Calculations on Mg1 Se2 Zn1 in No. 33 with r2SCAN+rVV10 yield a C_v(50 K) of 30.8 J/(mol K), a C_v(100 K) of 61.2 J/(mol K), a C_v(200 K) of 86.0 J/(mol K), a C_v(298 K) of 92.8 J/(mol K), a C_v(600 K) of 98.0 J/(mol K) and a C_v(1000 K) of 99.2 J/(mol K).
Calculations on Ag2 Ge1 Mg1 O4 in No. 82 with DFT (r2SCAN) yield a C_v(50 K) of 50.4 J/(mol K), a C_v(100 K) of 84.8 J/(mol K), a C_v(200 K) of 132.0 J/(mol K), a C_v(298 K) of 157.6 J/(mol K), a C_v(600 K) of 185.6 J/(mol K) and a C_v(1000 K) of 194.4 J/(mol K).
With DFT (r2SCAN), we obtain for La2 Mg1 O6 Pt1 in No. 14 a C_v(50 K) of 34 J/(mol K), a C_v(100 K) of 87 J/(mol K), a C_v(200 K) of 161 J/(mol K), a C_v(298 K) of 198 J/(mol K), a C_v(600 K) of 234 J/(mol K) and a C_v(1000 K) of 244 J/(mol K).
With DFT (r2SCAN), we obtain for Ca2 O8 Pt3 in No. 166 a C_v(50 K) of 31 J/(mol K), a C_v(100 K) of 86 J/(mol K), a C_v(200 K) of 182 J/(mol K), a C_v(298 K) of 239 J/(mol K), a C_v(600 K) of 299 J/(mol K) and a C_v(1000 K) of 315 J/(mol K).
Calculations on Pb2CdO2Cl2 in C2/m with r2SCAN+rVV10 yield a C_v(50 K) of 65.8 J/(mol K), a C_v(100 K) of 108.5 J/(mol K), a C_v(200 K) of 144.9 J/(mol K), a C_v(298 K) of 158.9 J/(mol K), a C_v(600 K) of 170.1 J/(mol K) and a C_v(1000 K) of 172.9 J/(mol K).
Calculations on Ba4 O10 Zr3 in No. 139 with DFT (r2SCAN) yield a C_v(50 K) of 90 J/(mol K), a C_v(100 K) of 196 J/(mol K), a C_v(200 K) of 309 J/(mol K), a C_v(298 K) of 359 J/(mol K), a C_v(600 K) of 405 J/(mol K) and a C_v(1000 K) of 416 J/(mol K).
Calculations on η-Mo₃Co₃C with DFT (r2SCAN) yield a C_v(50 K) of 35.0 J/(mol K), a C_v(100 K) of 89.6 J/(mol K), a C_v(200 K) of 135.1 J/(mol K), a C_v(298 K) of 152.6 J/(mol K), a C_v(600 K) of 168.0 J/(mol K) and a C_v(1000 K) of 172.2 J/(mol K).
With r2SCAN+rVV10, we obtain for Cu1 Ga1 Hg2 Se4 in No. 121 a C_v(50 K) of 87.2 J/(mol K), a C_v(100 K) of 146.4 J/(mol K), a C_v(200 K) of 182.4 J/(mol K), a C_v(298 K) of 192.0 J/(mol K), a C_v(600 K) of 197.6 J/(mol K) and a C_v(1000 K) of 199.2 J/(mol K).
With r2SCAN+rVV10, we obtain for C₄H₄O₄ in No. 7 a C_v(50 K) of 31 J/(mol K), a C_v(100 K) of 59 J/(mol K), a C_v(200 K) of 92 J/(mol K), a C_v(298 K) of 122 J/(mol K), a C_v(600 K) of 193 J/(mol K) and a C_v(1000 K) of 240 J/(mol K).
With r2SCAN+U, we obtain for Ag2 F5 Fe1 in No. 71 a C_v(50 K) of 56.8 J/(mol K), a C_v(100 K) of 107.2 J/(mol K), a C_v(200 K) of 156.8 J/(mol K), a C_v(298 K) of 176.8 J/(mol K), a C_v(600 K) of 192.8 J/(mol K) and a C_v(1000 K) of 196.8 J/(mol K).
Calculations on Ca2 N5 Nb1 W1 in No. 36 with DFT (r2SCAN) yield a C_v(50 K) of 26.1 J/(mol K), a C_v(100 K) of 71.1 J/(mol K), a C_v(200 K) of 134.1 J/(mol K), a C_v(298 K) of 168.3 J/(mol K), a C_v(600 K) of 206.1 J/(mol K) and a C_v(1000 K) of 216.9 J/(mol K).
Calculations on Ga1 Ni2 Y2 in No. 71 with DFT (r2SCAN) yield a C_v(50 K) of 44.0 J/(mol K), a C_v(100 K) of 91.0 J/(mol K), a C_v(200 K) of 114.5 J/(mol K), a C_v(298 K) of 120.0 J/(mol K), a C_v(600 K) of 123.5 J/(mol K) and a C_v(1000 K) of 124.5 J/(mol K).
With r2SCAN+rVV10, we obtain for europium(II) iodide (EuI2) in No. 62 a C_v(50 K) of 51.0 J/(mol K), a C_v(100 K) of 67.2 J/(mol K), a C_v(200 K) of 72.9 J/(mol K), a C_v(298 K) of 73.8 J/(mol K), a C_v(600 K) of 74.7 J/(mol K) and a C_v(1000 K) of 74.7 J/(mol K).
With DFT (r2SCAN), we obtain for BaIrTeO6 in P312 a C_v(50 K) of 36.0 J/(mol K), a C_v(100 K) of 76.5 J/(mol K), a C_v(200 K) of 135.0 J/(mol K), a C_v(298 K) of 170.1 J/(mol K), a C_v(600 K) of 207.9 J/(mol K) and a C_v(1000 K) of 217.8 J/(mol K).
Calculations on mazorite (barium orthophosphate) (Ba3(PO4)2) with DFT (r2SCAN) yield a C_v(50 K) of 61 J/(mol K), a C_v(100 K) of 126 J/(mol K), a C_v(200 K) of 192 J/(mol K), a C_v(298 K) of 231 J/(mol K), a C_v(600 K) of 289 J/(mol K) and a C_v(1000 K) of 309 J/(mol K).
With r2SCAN+U, we obtain for spinel nickel germanate (Ni2GeO4) a C_v(50 K) of 10.5 J/(mol K), a C_v(100 K) of 44.1 J/(mol K), a C_v(200 K) of 99.4 J/(mol K), a C_v(298 K) of 129.5 J/(mol K), a C_v(600 K) of 160.3 J/(mol K) and a C_v(1000 K) of 169.4 J/(mol K).
With DFT (r2SCAN), we obtain for C2 Mn5 in No. 15 a C_v(50 K) of 18.2 J/(mol K), a C_v(100 K) of 66.5 J/(mol K), a C_v(200 K) of 122.5 J/(mol K), a C_v(298 K) of 146.3 J/(mol K), a C_v(600 K) of 166.6 J/(mol K) and a C_v(1000 K) of 171.5 J/(mol K).
Calculations on Au3 Sb4 Tm3 in No. 220 with DFT (r2SCAN) yield a C_v(50 K) of 133 J/(mol K), a C_v(100 K) of 206 J/(mol K), a C_v(200 K) of 237 J/(mol K), a C_v(298 K) of 244 J/(mol K), a C_v(600 K) of 248 J/(mol K) and a C_v(1000 K) of 249 J/(mol K).
In experiments on Mo5Si3 (I4/mcm), the heat capacity is 43.095 cal/(mol K) (298 K). With DFT (r2SCAN), we obtain for D8m pentamolybdenum trisilicide (Mo5Si3) a C_v(50 K) of 25.6 J/(mol K), a C_v(100 K) of 88.0 J/(mol K), a C_v(200 K) of 152.8 J/(mol K), a C_v(298 K) of 175.2 J/(mol K), a C_v(600 K) of 192.8 J/(mol K) and a C_v(1000 K) of 196.8 J/(mol K).
With DFT (r2SCAN), we obtain for Cu2 Na2 O6 Te1 in No. 12 a C_v(50 K) of 31 J/(mol K), a C_v(100 K) of 90 J/(mol K), a C_v(200 K) of 173 J/(mol K), a C_v(298 K) of 214 J/(mol K), a C_v(600 K) of 256 J/(mol K) and a C_v(1000 K) of 267 J/(mol K).
Calculations on Bi1 Ru1 Te1 in No. 14 with DFT (r2SCAN) yield a C_v(50 K) of 25.2 J/(mol K), a C_v(100 K) of 51.9 J/(mol K), a C_v(200 K) of 67.5 J/(mol K), a C_v(298 K) of 71.4 J/(mol K), a C_v(600 K) of 74.1 J/(mol K) and a C_v(1000 K) of 74.4 J/(mol K).
With DFT (r2SCAN), we obtain for Li5 Sn2 in No. 166 a C_v(50 K) of 37.8 J/(mol K), a C_v(100 K) of 82.6 J/(mol K), a C_v(200 K) of 136.5 J/(mol K), a C_v(298 K) of 155.4 J/(mol K), a C_v(600 K) of 169.4 J/(mol K) and a C_v(1000 K) of 172.9 J/(mol K).
In experiments on LaNi2 (phase not stated), the heat capacity is 77.06 J/(mol K) (298.15 K). With DFT (r2SCAN), we obtain for C15 LaNi₂ a C_v(50 K) of 29.1 J/(mol K), a C_v(100 K) of 55.5 J/(mol K), a C_v(200 K) of 69.0 J/(mol K), a C_v(298 K) of 72.3 J/(mol K), a C_v(600 K) of 74.1 J/(mol K) and a C_v(1000 K) of 74.7 J/(mol K).
With DFT (r2SCAN), we obtain for caesium tetrafluoroborate (CsBF4) in No. 62 a C_v(50 K) of 52.2 J/(mol K), a C_v(100 K) of 71.4 J/(mol K), a C_v(200 K) of 93.6 J/(mol K), a C_v(298 K) of 109.2 J/(mol K), a C_v(600 K) of 133.2 J/(mol K) and a C_v(1000 K) of 142.8 J/(mol K).